DFT results

Formula	Symmetry	Method	Result
Ca3Y5	P4/mmm	r2SCAN	electrons per atom (filled shells, Y 4d) 2.1; band centre from the Fermi level (filled shells, Y 4d) -0.92 eV
Yb$_2$BaI$_6$	P-31m	r²SCAN+rVV10	electrons per atom (filled shells, Ba 5p) 6.0; band centre from the valence band top (filled shells, Ba 5p) -15.45 eV; electrons per atom (filled shells, Yb 5d) 1.5; electrons per atom (filled shells, Yb 4f) 14; band centre from the valence band top (filled shells, Yb 4f) -0.06 eV; electrons per atom (filled shells, I 5p) 5.4
SrCmVO$_4$	Aem2	r²SCAN+U	electrons per atom (filled shells, Cm 6d) 1.2; band centre from the valence band top (filled shells, Cm 6d) -4.49 eV; electrons per atom (filled shells, Cm 5f) 7.1; band centre from the valence band top (filled shells, Cm 5f) -2.75 eV; electrons per atom (filled shells, V 3d) 3.1; band centre from the valence band top (filled shells, V 3d) -2.82 eV
apatite-type Pb$_5$P$_3$O$_{12}$I	-	r2SCAN	electrons per atom (filled shells, Pb 6s) 1.9; band centre from the valence band top (filled shells, Pb 6s) -6.20 eV; electrons per atom (filled shells, Pb 6p) 0.9; band centre from the valence band top (filled shells, Pb 6p) -4.22 eV; electrons per atom (filled shells, P 3p) 1.0; band centre from the valence band top (filled shells, P 3p) -5.88 eV
CrPd5S	P4/mmm	r2SCAN	electrons per atom (filled shells, Cr 3d) 4.8; band centre from the Fermi level (filled shells, Cr 3d) -1.57 eV; electrons per atom (filled shells, Pd 4d) 9.3; band centre from the Fermi level (filled shells, Pd 4d) -3.02 eV; electrons per atom (filled shells, S 3p) 4.3; band centre from the Fermi level (filled shells, S 3p) -6.25 eV
Al$_2$Au$_2$AgCu$_2$	C2/m	r2SCAN	electrons per atom (filled shells, Al 3p) 2.6; band centre from the Fermi level (filled shells, Al 3p) -4.40 eV
Ti2Ni2GaSb	I-42d	r2SCAN	electrons per atom (filled shells, Ga 4p) 2.7; band centre from the valence band top (filled shells, Ga 4p) -2.06 eV; electrons per atom (filled shells, Sb 5s) 1.5; band centre from the valence band top (filled shells, Sb 5s) -10.23 eV; electrons per atom (filled shells, Sb 5p) 3.8; band centre from the valence band top (filled shells, Sb 5p) -3.63 eV
Ni$_3$Y$_4$C$_5$	C2/m	r2SCAN	electrons per atom (filled shells, Y 4d) 2.0; band centre from the Fermi level (filled shells, Y 4d) -2.80 eV; electrons per atom (filled shells, Ni 3d) 8.7; band centre from the Fermi level (filled shells, Ni 3d) -2.29 eV; electrons per atom (filled shells, C 2p) 3.3; band centre from the Fermi level (filled shells, C 2p) -4.80 eV
Li2PtO3	C2/m	r2SCAN	electrons per atom (filled shells, Pt 5d) 7.7; band centre from the valence band top (filled shells, Pt 5d) -3.64 eV; electrons per atom (filled shells, O 2p) 5.0; band centre from the valence band top (filled shells, O 2p) -3.46 eV
URhCsSe$_3$	Cmcm	r²SCAN+rVV10	electrons per atom (filled shells, Cs 5p) 6.0; band centre from the Fermi level (filled shells, Cs 5p) -9.03 eV; electrons per atom (filled shells, Rh 4d) 8.1; band centre from the Fermi level (filled shells, Rh 4d) -2.33 eV; electrons per atom (filled shells, U 6d) 2.8; electrons per atom (filled shells, U 5f) 2.9
RuCr	Cmmm	r2SCAN	electrons per atom (filled shells, Cr 3d) 5.0; band centre from the Fermi level (filled shells, Cr 3d) -2.19 eV; electrons per atom (filled shells, Ru 4d) 7.3; band centre from the Fermi level (filled shells, Ru 4d) -2.83 eV
PtCs$_2$Cl$_4$F$_2$	I4/mmm	r²SCAN+rVV10	electrons per atom (filled shells, Cs 5p) 6.0; band centre from the valence band top (filled shells, Cs 5p) -6.04 eV; electrons per atom (filled shells, Pt 5d) 7.8; band centre from the valence band top (filled shells, Pt 5d) -3.23 eV; electrons per atom (filled shells, Cl 3p) 5.4; band centre from the valence band top (filled shells, Cl 3p) -1.78 eV
ordered MnIn$_{0.5}$Ga$_{0.5}$O$_3$	R3	r²SCAN+U	electrons per atom (filled shells, Mn 3d) 4.9; band centre from the valence band top (filled shells, Mn 3d) -3.87 eV; electrons per atom (filled shells, In 5s) 0.6; band centre from the valence band top (filled shells, In 5s) -6.38 eV; electrons per atom (filled shells, In 5p) 0.7; band centre from the valence band top (filled shells, In 5p) -4.84 eV
Zn$_2$Co$_5$FeB$_2$	P4/mbm	r2SCAN	electrons per atom (filled shells, Fe 3d) 6.6; band centre from the Fermi level (filled shells, Fe 3d) -3.23 eV; electrons per atom (filled shells, Co 3d) 7.9; band centre from the Fermi level (filled shells, Co 3d) -2.12 eV; electrons per atom (filled shells, Zn 3d) 10; band centre from the Fermi level (filled shells, Zn 3d) -7.30 eV
Ag7Au2In2	C2/m	r2SCAN	electrons per atom (filled shells, In 5p) 2.5; band centre from the Fermi level (filled shells, In 5p) -3.26 eV
PdN$_4$H$_{12}$I$_8$	P2$_1$/m	r²SCAN+rVV10	electrons per atom (filled shells, Pd 4d) 8.7; band centre from the valence band top (filled shells, Pd 4d) -2.03 eV; electrons per atom (filled shells, N 2p) 4.3; band centre from the valence band top (filled shells, N 2p) -6.90 eV; electrons per atom (filled shells, H 1s) 0.5; band centre from the valence band top (filled shells, H 1s) -7.86 eV
MnPr$_2$BaS$_5$	I4/mcm	r2SCAN	electrons per atom (filled shells, Ba 5p) 6.0; band centre from the valence band top (filled shells, Ba 5p) -12.71 eV; electrons per atom (filled shells, Pr 5d) 1.8; electrons per atom (filled shells, Mn 3d) 5.4; band centre from the valence band top (filled shells, Mn 3d) -2.52 eV; electrons per atom (filled shells, S 3p) 4.9
Ru$_2$PtBa$_6$O$_{12}$Cl$_2$	P-3m1	r2SCAN	electrons per atom (filled shells, Ba 5p) 5.9; band centre from the valence band top (filled shells, Ba 5p) -11.82 eV; electrons per atom (filled shells, Pt 5d) 7.6; band centre from the valence band top (filled shells, Pt 5d) -3.96 eV; electrons per atom (filled shells, Ru 4d) 5.6; band centre from the valence band top (filled shells, Ru 4d) -4.15 eV
Sb$_4$PTe$_7$	P-3m1	r²SCAN+rVV10	electrons per atom (filled shells, Te 5s) 1.9; band centre from the Fermi level (filled shells, Te 5s) -11.77 eV; electrons per atom (filled shells, Te 5p) 4.2; band centre from the Fermi level (filled shells, Te 5p) -3.35 eV
YCrMnSi2	I-4m2	r2SCAN	electrons per atom (filled shells, Y 4d) 2.2; band centre from the Fermi level (filled shells, Y 4d) -2.94 eV; electrons per atom (filled shells, Cr 3d) 5.1; band centre from the Fermi level (filled shells, Cr 3d) -2.37 eV; electrons per atom (filled shells, Mn 3d) 5.6; band centre from the Fermi level (filled shells, Mn 3d) -3.24 eV
RaAtBr	Pnma	r²SCAN+rVV10	electrons per atom (filled shells, At 6p) 5.7; band centre from the valence band top (filled shells, At 6p) -0.97 eV; electrons per atom (filled shells, Br 4p) 5.8; band centre from the valence band top (filled shells, Br 4p) -2.02 eV
V$_4$Ba$_2$Te$_3$O$_{18}$	C2/c	r2SCAN	electrons per atom (filled shells, Te 5p) 1.8; band centre from the valence band top (filled shells, Te 5p) -4.30 eV; electrons per atom (filled shells, O 2p) 4.9; band centre from the valence band top (filled shells, O 2p) -2.28 eV
Han purple (CuBaSi$_2$O$_6$)	I4/mmm	r2SCAN	electrons per atom (filled shells, O 2p) 5.2; band centre from the valence band top (filled shells, O 2p) -3.61 eV
RhNiTa	P6$_3$/mmc	r2SCAN	electrons per atom (filled shells, Ta 5d) 3.9; band centre from the Fermi level (filled shells, Ta 5d) -3.61 eV; electrons per atom (filled shells, Ni 3d) 8.8; band centre from the Fermi level (filled shells, Ni 3d) -2.86 eV; electrons per atom (filled shells, Rh 4d) 8.2; band centre from the Fermi level (filled shells, Rh 4d) -3.57 eV